First-principles data

Q: What does r²SCAN give for Sr3NbFe2S9 in P-3m1 (remark: doubtful)?
A: The unit cell volume is 319.8 Å³, the number of formula units Z is 1 and the volume per atom is 21.32 Å³.

Q: What does PET-MAD-S 1.6 (machine-learned potential) give for SnRhIrSc$_{3}$ in I4/mmm?
A: The unit cell volume is 449.7 Å³ and the number of formula units Z is 4.

Q: What does r²SCAN+D3 give for ottemannite tin sesquisulfide in Pnma?
A: The unit cell volume (20 atoms) is 475.0 Å³.

Q: What does LDA give for Ag$_{2}$ClI in Amm2?
A: The unit cell volume is 181.1 Å³ and the number of formula units Z is 2.